Calculated properties

Within GGA-PBEsol, MgZnGa2Al2O8 [Imm2] is found to have a unit cell volume of 279.0 Å³ and a number of formula units Z of 2.
Within LDA, La6AsP3Se2 [C2] is found to have a unit cell volume of 644.5 Å³ and a number of formula units Z of 2.
Within GGA-PBEsol, MgMnCu₄Zn₂ [P4/mmm] is found to have a unit cell volume of 103.0 Å³, a number of atoms in the cell of 8 and a volume per atom of 12.87 Å³.
Within r²SCAN, KAcO₂ [R3̄m] is found to have a unit cell volume (hexagonal axes) of 241.9 Å³ and a number of formula units Z of 3.
TiIrGe [P6̄m2] was studied in r²SCAN, where its unit cell volume equals 44.91 Å³ and its number of atoms in the cell equals 3.
Pd₈In₂Sn [C2/m] was studied in r²SCAN, where its unit cell volume (Z = 2) equals 357.1 Å³.
CaAg₂GeS₄ [P4̄2m] was studied in r²SCAN, where its unit cell volume (8 atoms) equals 193.3 Å³.
Within r2SCAN+U, Sr₂MoO₄ [I4/mmm] is found to have a unit cell volume (Z = 8) of 803.6 Å³.
Within SevenNet-0 (machine-learned potential), Nb4FeIr3 [I4/mmm] is found to have a unit cell volume (16 atoms) of 255.5 Å³.
BaZnSi [P6̄m2] was studied in optB88-vdW, where its unit cell volume (3 atoms) equals 80.32 Å³.
Within PET-OMAD-S (machine-learned potential), SrY₂H₈ [P4/mmm] is found to have a unit cell volume of 158.6 Å³, a number of formula units Z of 1 and a volume per atom of 14.42 Å³.
Within MACE-MPA-0+D3(BJ) (machine-learned potential), C₁₄H₁₀Br₂ [P2₁/c] (remark: doubtful: it relaxed to a cell whose proportions differ from the given one's by over 8%) is found to have a unit cell volume of 601.8 Å³ and a number of formula units Z of 2.
Ba₂IrGa [R3m] was studied in HSE, where its unit cell volume (hexagonal axes) equals 453.0 Å³, its number of atoms in the cell equals 12 and its volume per atom equals 37.75 Å³.
Within SevenNet-l3i5 (machine-learned potential), ScBiFe2O6 [R3] is found to have a unit cell volume (hexagonal axes) of 364.4 Å³ and a number of formula units Z of 3.
GdPdBi [F4̄3m] was studied in GGA-PBEsol, where its unit cell volume equals 296.0 Å³, its number of formula units Z equals 4 and its volume per atom equals 24.67 Å³.
CoSb₂ [Pnnm] was studied in PET-MAD-S 1.6 (machine-learned potential), where its unit cell volume (6 atoms) equals 121.3 Å³ and its volume per atom equals 20.21 Å³.